First-principles data

According to DFT-r2SCAN, orthorhombic Y2Pd2Ga in No. 71 has a 11 component of the elastic stiffness tensor in Voigt notation of 163 GPa, a 12 component of the elastic stiffness tensor in Voigt notation of 84.5 GPa, a 13 component of the elastic stiffness tensor in Voigt notation of 76.8 GPa, a 22 component of the elastic stiffness tensor in Voigt notation of 163 GPa, a 23 component of the elastic stiffness tensor in Voigt notation of 63.0 GPa and a 33 component of the elastic stiffness tensor in Voigt notation of 148 GPa.